According to r2SCAN with spin–orbit coupling, Pt4SeS3 (space group P-4m2) (remark: The undoped crystal's own electrons and holes change the coefficient by 10 μV/K or more up to 10¹⁸ per cm³ at 600 K and up to 10¹⁹ at 900 K, and the second set's often at heavier doping and lower temperature too. Those values hang on the gap, and on giving electrons and holes the same relaxation time. r2SCAN usually makes a gap too narrow. HSE06 gives these bands a gap of 1.44 eV) has a Seebeck coefficient at zero doping and T = 300 K of 214 μV/K, a Seebeck coefficient at zero doping and T = 600 K of 61 μV/K and a Seebeck coefficient at zero doping and T = 900 K of 13 μV/K. According to r2SCAN+U, Ni4Ta2O9 (space group Pbcn) has a largest atom-resolved magnetic moment of 1.68 Bohr magnetons, a volume magnetization μ0M of 0.00 T and an energy by which FM order is favored over the best competing order of -13 meV per magnetic atom. At the r2SCAN with HSE06 band edges level, a substitutional aluminum impurity at the magnesium site in CaMg3GeN4 (space group Cm) (site 2a at 0.79 0 0.15) shows a (1+/0) thermodynamic transition level above the valence band edge of 2.30 eV and a donor ionization energy (1+/0) of 0.02 eV. According to r²SCAN, Ba4NpZr3O12 (space group Im-3m) has a distance to the convex hull of 21 meV per atom, a cohesive energy of the solid of 6.72 eV atom⁻¹, a mass density of 6.71 g/cm^3 and a formation energy with SOC of -3.536 eV atom⁻¹. At the HSE06 with spin–orbit coupling level, electrons in AgCN4H4 (space group P-1) shows a (PF/τ)_max (300 K) of 11 ×10¹⁰ W/(m K² s), a (PF/τ)_max (600 K) of 23 ×10¹⁰ W/(m K² s) and a (PF/τ)_max (900 K) of 26 ×10¹⁰ W/(m K² s). According to PBEsol+DMFT, NbPt5Zn2 (space group I4/mmm) (-3% biaxial strain in the (001) plane) has a maximum PM-phase persistent d-shell moment of 0.080 Bohr magnetons, a max. d-shell μ_inst of 1.708 Bohr magnetons and a quasiparticle mass enhancement factor m*/mb of 1.033. According to SevenNet-l3i5 (machine-learned potential), RuAgBi2O6 (space group R3) has a frequency of the lowest Γ-point optical mode (negative values denote imaginary frequencies) of 48.80 1/cm. According to r²SCAN, BaAl12O19 (space group P6_3mc) has a bulk modulus B of 206 GPa. According to MGGAC, ZnCuMo2O8 (space group P-1) (at 16 GPa) has a maximum local spin moment of 0.696 Bohr magnetons. At the r2SCAN+rVV10 level, the (10-11) surface of InSiTe3 (space group P-31m) (ending in Te over In) shows a direction-averaged surface stress (tensile positive) of 0.3 N/m. According to dielectric-dependent PBE0, amorphous La0.8Dy0.2O1.5 on GaN (remark: a learned potential made the glass; 4f levels left out) has a calculated band-gap energy of the gate insulator of 4.989 eV. At the r2SCAN+U level, Zn3MnFe8O16 (space group R3m) shows a modulus of rigidity of 72 GPa and a modulus of elasticity of 192 GPa. At the r2SCAN with spin–orbit coupling level, Na2W4O13 (space group C2/m) shows an intrinsic Seebeck coefficient along the direction of highest electrical conductivity at 900 K of -568 μV/K and an intrinsic Seebeck coefficient along the second most conductive axis at 900 K of -924 μV/K. According to GW (G0W0 from r2SCAN), MgCdSn2P4 (space group I-4) has a calculated energy gap of 1.78 eV. At the HSE level, UAuCu4 (space group F-43m) (+2.4% uniaxial strain along [001], other dimensions held) (remark: not the ground state) shows a calculated energy gap of 0.00 eV. Experimentally, unstrained UAuCu4 (AuBe5 type, F-43m) has a band gap of 0 eV (a metal, no gap). At the r²SCAN level, TiSnS2 (space group R-3m) shows a bare Drude plasma energy of 5.17 eV, a minimum unscreened ħω_p over polarizations of 3.56 eV, an energy of the lowest-lying plasmon of 7.68 eV, a quasi-static Q_LSPR (−ε1/ε2) at 633 nm of 0.47 and a total solar absorptance of an opaque surface of 43 %.